DFT results

According to r2SCAN, Mg2Pd3Sn (space group Cmmm) has an imaginary part of the interband dielectric function at 3 eV of 8.3 and an imaginary part of the interband dielectric function at 5 eV of 6.1.

According to r2SCAN, CaRh2Ge2 (space group I4/mmm) has an imaginary part of the interband dielectric function at 3 eV of 11 and an imaginary part of the interband dielectric function at 5 eV of 5.9.

According to r2SCAN, TaRh2Zn (space group I4/mmm) has an imaginary part of the interband dielectric function at 3 eV of 22 and an imaginary part of the interband dielectric function at 5 eV of 13.

At the r2SCAN level, Ti2Co2Zn (space group P4/mbm) shows an imaginary part of the interband dielectric function at 3 eV of 22 and an imaginary part of the interband dielectric function at 5 eV of 8.1.

According to r2SCAN, MgGa2Al (space group P4/mmm) has an imaginary part of the interband dielectric function at 0.5 eV of 38, an imaginary part of the interband dielectric function at 0.75 eV of 32, an imaginary part of the interband dielectric function at 1 eV of 47, an imaginary part of the interband dielectric function at 1.25 eV of 51, an imaginary part of the interband dielectric function at 1.5 eV of 34 and an imaginary part of the interband dielectric function at 2 eV of 26.

At the r2SCAN level, ScMgCu10 (space group Pmmm) shows an imaginary part of the interband dielectric function at 3 eV of 9.2 and an imaginary part of the interband dielectric function at 5 eV of 4.7.

At the r2SCAN level, Ti9C2N4 (space group P-3c1) shows an imaginary part of the interband dielectric function at 0.5 eV of 54, an imaginary part of the interband dielectric function at 0.75 eV of 36, an imaginary part of the interband dielectric function at 1 eV of 32, an imaginary part of the interband dielectric function at 1.25 eV of 22, an imaginary part of the interband dielectric function at 1.5 eV of 17 and an imaginary part of the interband dielectric function at 2 eV of 19.

At the r2SCAN level, BaAgGe2 (space group Cmcm) shows an imaginary part of the interband dielectric function at 3 eV of 9.1 and an imaginary part of the interband dielectric function at 5 eV of 7.8.

At the r2SCAN level, MgZrAu (space group P63/mmc) shows an imaginary part of the interband dielectric function at 0.5 eV of 62, an imaginary part of the interband dielectric function at 0.75 eV of 37, an imaginary part of the interband dielectric function at 1 eV of 18, an imaginary part of the interband dielectric function at 1.25 eV of 13, an imaginary part of the interband dielectric function at 1.5 eV of 14 and an imaginary part of the interband dielectric function at 2 eV of 21.

According to r2SCAN, Y2PdAu3 (space group Pmm2) has an imaginary part of the interband dielectric function at 0.5 eV of 42, an imaginary part of the interband dielectric function at 0.75 eV of 28, an imaginary part of the interband dielectric function at 1 eV of 20, an imaginary part of the interband dielectric function at 1.25 eV of 17, an imaginary part of the interband dielectric function at 1.5 eV of 15 and an imaginary part of the interband dielectric function at 2 eV of 11.

According to r2SCAN, ZrAu9 (space group C2/m) has an imaginary part of the interband dielectric function at 0.5 eV of 63, an imaginary part of the interband dielectric function at 0.75 eV of 50, an imaginary part of the interband dielectric function at 1 eV of 47, an imaginary part of the interband dielectric function at 1.25 eV of 38, an imaginary part of the interband dielectric function at 1.5 eV of 31 and an imaginary part of the interband dielectric function at 2 eV of 20.

According to r2SCAN, Mg3Pt3CuZn2 (space group P-62m) has an imaginary part of the interband dielectric function at 3 eV of 10 and an imaginary part of the interband dielectric function at 5 eV of 6.3.

At the r2SCAN level, SrPt3As (space group I4mm) shows an imaginary part of the interband dielectric function at 3 eV of 13 and an imaginary part of the interband dielectric function at 5 eV of 5.4.

At the r2SCAN level, MgAu3Zn4 (space group Immm) shows an imaginary part of the interband dielectric function at 0.5 eV of 80, an imaginary part of the interband dielectric function at 0.75 eV of 44, an imaginary part of the interband dielectric function at 1 eV of 35, an imaginary part of the interband dielectric function at 1.25 eV of 28, an imaginary part of the interband dielectric function at 1.5 eV of 22 and an imaginary part of the interband dielectric function at 2 eV of 13.

At the r2SCAN level, MoPdPt (space group Pmmm) shows an imaginary part of the interband dielectric function at 0.5 eV of 60, an imaginary part of the interband dielectric function at 0.75 eV of 45, an imaginary part of the interband dielectric function at 1 eV of 54, an imaginary part of the interband dielectric function at 1.25 eV of 42, an imaginary part of the interband dielectric function at 1.5 eV of 34 and an imaginary part of the interband dielectric function at 2 eV of 34.

At the r2SCAN level, Sr3Cu6Ga5 (space group Immm) shows an imaginary part of the interband dielectric function at 3 eV of 8.6 and an imaginary part of the interband dielectric function at 5 eV of 5.0.

At the r2SCAN level, Mg4Pd2AgAu (space group R-3m) shows an imaginary part of the interband dielectric function at 0.5 eV of 58, an imaginary part of the interband dielectric function at 0.75 eV of 27, an imaginary part of the interband dielectric function at 1 eV of 14, an imaginary part of the interband dielectric function at 1.25 eV of 7.3, an imaginary part of the interband dielectric function at 1.5 eV of 4.5 and an imaginary part of the interband dielectric function at 2 eV of 4.9.

At the r²SCAN+rVV10 level, La5PTe5 (space group C2/m) shows an imaginary part of the interband dielectric function at 0.5 eV of 2.8, an imaginary part of the interband dielectric function at 0.75 eV of 5.7, an imaginary part of the interband dielectric function at 1 eV of 4.2, an imaginary part of the interband dielectric function at 1.25 eV of 1.7, an imaginary part of the interband dielectric function at 1.5 eV of 0.90 and an imaginary part of the interband dielectric function at 2 eV of 2.3.

According to r2SCAN, Nb2MoIr (space group P4/mmm) has an imaginary part of the interband dielectric function at 0.5 eV of 52, an imaginary part of the interband dielectric function at 0.75 eV of 46, an imaginary part of the interband dielectric function at 1 eV of 36, an imaginary part of the interband dielectric function at 1.25 eV of 32, an imaginary part of the interband dielectric function at 1.5 eV of 51 and an imaginary part of the interband dielectric function at 2 eV of 36.

According to r2SCAN, Ag2ScSn3Se6 (space group C2/m) has an imaginary part of the interband dielectric function at 3 eV of 18 and an imaginary part of the interband dielectric function at 5 eV of 8.7.

According to r2SCAN, Ba2SrCaPt (space group P4/mmm) has an imaginary part of the interband dielectric function at 3 eV of 5.3 and an imaginary part of the interband dielectric function at 5 eV of 2.3.

At the r2SCAN level, ScZnGa5 (space group P4/mmm) shows an imaginary part of the interband dielectric function at 0.5 eV of 102, an imaginary part of the interband dielectric function at 0.75 eV of 76, an imaginary part of the interband dielectric function at 1 eV of 52, an imaginary part of the interband dielectric function at 1.25 eV of 52, an imaginary part of the interband dielectric function at 1.5 eV of 43 and an imaginary part of the interband dielectric function at 2 eV of 27.